First-principles data

According to r²SCAN, YMg2Pd9 (P4/mmm, tetragonal) has a distance to the convex hull of 18 meV per atom, a cohesion energy of 4.29 eV/atom, a total DOS at the Fermi energy of 0.92 per eV per atom, a band-structure Sommerfeld coefficient γ_band of 25.9 mJ/(mol K²) and a theoretical density of 9.54 g/cm³.
According to r²SCAN, YRhPd4 (Cmmm, orthorhombic) has a distance to the convex hull of 130 meV per atom, a cohesion energy of 4.79 eV/atom, a total DOS at the Fermi energy of 0.77 per eV per atom, a band-structure Sommerfeld coefficient γ_band of 10.98 mJ/(mol K²) and a theoretical density of 9.80 g/cm³.
At the r2SCAN+rVV10 level, BaCu2Bi2 (P4/nmm, tetragonal) shows a distance to the convex hull of 92 meV per atom, a cohesion energy of 3.52 eV/atom, a total DOS at the Fermi energy of 0.31 per eV per atom, a band-structure Sommerfeld coefficient γ_band of 3.70 mJ/(mol K²), a theoretical density of 9.01 g/cm³ and a formation enthalpy with spin-orbit coupling of -0.377 eV/atom.
According to r2SCAN+rVV10, VTe3 (P2_1/m, monoclinic) has a distance to the convex hull of 119 meV per atom, a cohesion energy of 3.40 eV/atom, a total DOS at the Fermi energy of 0.32 per eV per atom, a band-structure Sommerfeld coefficient γ_band of 3.00 mJ/(mol K²), a theoretical density of 6.49 g/cm³ and a formation enthalpy with spin-orbit coupling of -0.288 eV/atom.
At the r²SCAN level, Mn7PtN2 (P4/mmm) shows a distance to the convex hull of 8 meV per atom, a cohesion energy of 4.27 eV/atom, a total DOS at the Fermi energy of 0.50 per eV per atom, a band-structure Sommerfeld coefficient γ_band of 11.7 mJ/(mol K²), a theoretical density of 7.99 g/cm³ and a formation enthalpy with spin-orbit coupling of -0.475 eV/atom.
At the r²SCAN level, FeCo15Ni4 (P4/mmm, tetragonal) shows a distance to the convex hull of 37 meV per atom, a cohesion energy of 4.71 eV/atom, a total DOS at the Fermi energy of 0.81 per eV per atom, a band-structure Sommerfeld coefficient γ_band of 38.0 mJ/(mol K²) and a theoretical density of 9.05 g/cm³.
According to PBEsol+DMFT, NbTa2W5 (Pm, monoclinic) has an electronic specific heat coefficient of 9.744 mJ/(mol K²).
At the r²SCAN level, MnNi5As (P4/mmm) shows a distance to the convex hull of 45 meV per atom, a cohesion energy of 4.37 eV/atom, a total DOS at the Fermi energy of 0.67 per eV per atom, a band-structure Sommerfeld coefficient γ_band of 10.99 mJ/(mol K²) and a theoretical density of 8.35 g/cm³.
According to r²SCAN, rhombohedral Ni3S2 has a Cv(50 K) of 16.0 J/(mol K), a Cv(100 K) of 54.5 J/(mol K), a Cv(200 K) of 96.5 J/(mol K), a Cv(298 K) of 110.5 J/(mol K), a Cv(600 K) of 121.0 J/(mol K) and a Cv(1000 K) of 123.5 J/(mol K). Experiment gives it a heat capacity of 28.12 cal/(mol K) (293 K).
According to r²SCAN, Pd4SnSe8 (F-43m, cubic) has a distance to the convex hull of 102 meV per atom, a cohesion energy of 3.33 eV/atom, a total DOS at the Fermi energy of 0.75 per eV per atom, a band-structure Sommerfeld coefficient γ_band of 23.1 mJ/(mol K²), a theoretical density of 6.26 g/cm³ and a formation enthalpy with spin-orbit coupling of -0.265 eV/atom.
At the r²SCAN level, ZrCrGe (Pnma) shows a distance to the convex hull of 22 meV per atom, a cohesion energy of 4.93 eV/atom, a total DOS at the Fermi energy of 0.60 per eV per atom, a band-structure Sommerfeld coefficient γ_band of 4.26 mJ/(mol K²) and a theoretical density of 6.93 g/cm³.
According to r²SCAN, NbGe2 (P6_222, hexagonal) has a gravimetric heat capacity (T = 300 K) of 0.303 kJ/(kg K) and an electronic contribution to the heat capacity of 0.9 J/(mol K).
At the PBEsol+DMFT level, TiSnS2Te2 (P3m1) shows an electronic specific heat coefficient of 3.780 mJ/(mol K²).
At the r2SCAN+rVV10 level, In4As3P (P-43m, cubic) shows a Cv(50 K) of 69.6 J/(mol K), a Cv(100 K) of 128.8 J/(mol K), a Cv(200 K) of 174.4 J/(mol K), a Cv(298 K) of 187.2 J/(mol K), a Cv(600 K) of 196.0 J/(mol K) and a Cv(1000 K) of 198.4 J/(mol K).
At the r2SCAN+rVV10 level, Ba11Bi10 (I4/mmm, tetragonal) shows a distance to the convex hull of 11 meV per atom, a cohesion energy of 3.51 eV/atom, a total DOS at the Fermi energy of 0.20 per eV per atom, a band-structure Sommerfeld coefficient γ_band of 9.9 mJ/(mol K²), a theoretical density of 6.92 g/cm³ and a formation enthalpy with spin-orbit coupling of -1.132 eV/atom.
At the PBEsol+DMFT level, CsCl-type FeSi (biaxially strained by +1% in the (001) plane) shows an electronic specific heat coefficient of 1.730 mJ/(mol K²). Measurements on FeSi (cubic, P213) find a Sommerfeld coefficient of 5.1 mJ/(mol K²) (linear term below 0.1 K, from defect-induced carriers).
At the r2SCAN+rVV10 level, a-As23Ag21Ge9Se47 (remark: a learned potential made the glass) shows a vibrational entropy (300 K) of 5.18 k_B per atom and a zero-point energy (ZPE) of 24.2 meV per atom.
At the r²SCAN level, Hf2GeAs (P4/mmm) shows a distance to the convex hull of 23 meV per atom, a cohesion energy of 5.77 eV/atom, a total DOS at the Fermi energy of 0.35 per eV per atom, a band-structure Sommerfeld coefficient γ_band of 3.32 mJ/(mol K²), a theoretical density of 10.6 g/cm³ and a formation enthalpy with spin-orbit coupling of -0.904 eV/atom.
At the PBEsol+DMFT level, W3MoSi2 (Fmm2, orthorhombic) shows an electronic specific heat coefficient of 8.436 mJ/(mol K²).
According to PBEsol+DMFT, SrCuO2 (P4/mmm, tetragonal) (cell parameters taken from CaCuO2) has an electronic specific heat coefficient of 2.944 mJ/(mol K²).
According to r2SCAN+rVV10, a-As42S58 (remark: a learned potential made the glass) has a vibrational entropy (300 K) of 4.13 k_B per atom and a zero-point energy (ZPE) of 36.9 meV per atom.
According to r²SCAN, BaNiAl6 (P4/mmm) has a distance to the convex hull of 68 meV per atom, a cohesion energy of 3.84 eV/atom, a total DOS at the Fermi energy of 0.26 per eV per atom, a band-structure Sommerfeld coefficient γ_band of 4.96 mJ/(mol K²) and a theoretical density of 3.75 g/cm³.
According to r2SCAN+rVV10, harmonic, Sr2SeS (R-3m, rhombohedral) has an ω_upper/ω_lower of the lowest phonon gap (r2SCAN, 1 if none) of 1, an E_ZPE (r2SCAN) of 26.2 meV per atom and a vibrational entropy S_vib at 298 K (r2SCAN) of 147.2 J/(mol K).
At the PBEsol+DMFT level, V4AuSnC2 (P-6m2) shows an electronic specific heat coefficient of 16.008 mJ/(mol K²).
According to r2SCAN+U, LiMnPO4 (Pnma, orthorhombic) has a S_vib(50 K) of 5.6 J/(mol K), a S_vib(100 K) of 26.6 J/(mol K), a S_vib(200 K) of 77.0 J/(mol K), a S_vib(298 K) of 119.7 J/(mol K), a S_vib(600 K) of 217.0 J/(mol K) and a S_vib(1000 K) of 299.6 J/(mol K).
At the PBEsol+DMFT level, Au2NiGa (I4/mmm, tetragonal) shows an electronic specific heat coefficient of 6.140 mJ/(mol K²).
At the PBEsol+DMFT level, AgIn2NiSb2 (F222, orthorhombic) shows an electronic specific heat coefficient of 7.032 mJ/(mol K²).
According to r2SCAN+rVV10, K2U2HfS6 (C2/m, monoclinic) has a distance to the convex hull of 33 meV per atom, a cohesion energy of 5.33 eV/atom, a total DOS at the Fermi energy of 0.08 per eV per atom, a band-structure Sommerfeld coefficient γ_band of 2.0 mJ/(mol K²), a theoretical density of 5.11 g/cm³ and a formation enthalpy with spin-orbit coupling of -1.770 eV/atom.
According to r²SCAN, NiPtZn2 (Fm-3m, cubic) has a distance to the convex hull of 31 meV per atom, a cohesion energy of 3.74 eV/atom, a total DOS at the Fermi energy of 0.38 per eV per atom, a band-structure Sommerfeld coefficient γ_band of 3.56 mJ/(mol K²), a theoretical density of 12.27 g/cm³ and a formation enthalpy with spin-orbit coupling of -0.408 eV/atom.
At the r²SCAN level, TaO2 (Pbca, orthorhombic) shows a Cv(50 K) of 8.4 J/(mol K), a Cv(100 K) of 23.1 J/(mol K), a Cv(200 K) of 45.0 J/(mol K), a Cv(298 K) of 57.0 J/(mol K), a Cv(600 K) of 69.3 J/(mol K) and a Cv(1000 K) of 72.6 J/(mol K).
At the r²SCAN level, Sc4Rh2PdAu (R-3m) shows a distance to the convex hull of 45 meV per atom, a cohesion energy of 5.25 eV/atom, a total DOS at the Fermi energy of 0.57 per eV per atom, a band-structure Sommerfeld coefficient γ_band of 10.72 mJ/(mol K²), a theoretical density of 8.12 g/cm³ and a formation enthalpy with spin-orbit coupling of -0.941 eV/atom.
According to r²SCAN, CoIr2 (C2/m, monoclinic) has a distance to the convex hull of 33 meV per atom, a cohesion energy of 6.29 eV/atom, a total DOS at the Fermi energy of 0.86 per eV per atom, a band-structure Sommerfeld coefficient γ_band of 6.09 mJ/(mol K²), a theoretical density of 18.52 g/cm³ and a formation enthalpy with spin-orbit coupling of 0.027 eV/atom.